With EAM (force field), we obtain for TiW [P4/nmm] a cell volume (4 atoms) of 66.60 Å³. With r²SCAN+U, we obtain for PbFeV5O11 [Cmc21] a cell volume V of 779.0 Å³ and a number of formula units Z of 4.